According to DFT (PBE), rhombohedral LuO3Y (No. 167) has a unit cell volume (hexagonal axes, Z = 6) of 428.7 Å³.
According to MACE-MPA-0 (machine-learned potential), Sr6SiGeO2 (Pmn21) has a unit cell volume (20 atoms) of 514.7 Å³.
According to optB88-vdW, hexagonal BrN2ScV2 (No. 187) has a unit cell volume (Z = 1) of 79.05 Å³ and a volume per atom of 13.17 Å³.
According to PET-MAD-S 1.6+D3(BJ) (machine-learned potential), Ge3Si3N8 (P-6) has a unit cell volume of 156.9 Å³, a number of formula units Z of 1 and a volume per atom of 11.20 Å³.
According to HSE06 hybrid DFT, orthorhombic Cl4Cs2Ti (No. 63) has a unit cell volume (28 atoms) of 951.7 Å³.
At the DFT (PBEsol) level, Zr3Al (Pm-3m) shows a unit cell volume (Z = 1) of 81.25 Å³.
According to r2SCAN meta-GGA, hexagonal Fe3Ge2Pb (No. 187) has a unit cell volume of 101.0 Å³, a number of formula units Z of 1 and a volume per atom of 16.83 Å³.
According to DFT (PBEsol), tetragonal Ag5Cu4 (No. 139) has a unit cell volume of 257.6 Å³ and a number of atoms in the cell of 18.
At the r2SCAN meta-GGA level, orthorhombic AlBeRe3Si4 (No. 44) shows a unit cell volume of 228.4 Å³ and a number of formula units Z of 2.
At the r2SCAN meta-GGA level, monoclinic ferrous oxide (No. 14) shows a unit cell volume of 88.96 Å³ and a number of atoms in the cell of 8.
At the r2SCAN meta-GGA level, Cs3NbIn2Sn3 (Cmcm) shows a unit cell volume (Z = 4) of 1494 Å³ and a volume per atom of 41.49 Å³.
According to r2SCAN meta-GGA, monoclinic InSb6ScY4 (No. 8) has a unit cell volume (Z = 2) of 854.3 Å³.
At the DFT (PBEsol) level, TiRu2 (Cmmm) shows a unit cell volume (Z = 4) of 168.6 Å³.
At the r2SCAN meta-GGA level, orthorhombic Ca2N2Sn3Sr5 (No. 65) shows a unit cell volume (24 atoms) of 667.7 Å³ and a volume per atom of 27.82 Å³.
According to DFT (PBEsol), monoclinic SSc6Se5 (No. 12) has a unit cell volume of 463.5 Å³ and a number of atoms in the cell of 24.
According to MACE-MPA-0 (machine-learned potential), tetragonal Al4As5Ga (No. 82) has a unit cell volume of 469.0 Å³ and a number of formula units Z of 2.